Computed values

r2SCAN with HSE06 band edges gives NbH2 on AlN(000-1) (remark: this method failed its lab check) an n-SBH of 3.65 eV and a p-SBH of 1.96 eV.

r2SCAN+rVV10 with HSE06 band edges gives a MnIr (112) [P4/mmm]/gadolinium orthogallate (100) [Pnma] Schottky contact (remark: this method failed a lab check: a barrier's change between two metals on one substrate; 4f levels left out) an n-SBH of 2.69 eV and a p-SBH of 3.13 eV.

r2SCAN+rVV10 with HSE06 band edges gives a tungsten ditelluride (001) [Pmn2_1]/barium titanate (010) [Amm2] Schottky contact (remark: this method failed a lab check: a barrier's change between two metals on one substrate) an n-SBH of 1.14 eV and a p-SBH of 2.38 eV.

HSE06 predicts that H interstitial at the CoSi2(001)/Si(001) interface with half an atomic plane of Co (impurity sheet density 1.69×10¹⁴ cm⁻²) (remark: an idealized interface; the same calculation in r2SCAN failed its lab check) has a barrier height for electrons (ΦB,n) of 0.73 eV and a hole barrier height of 0.43 eV.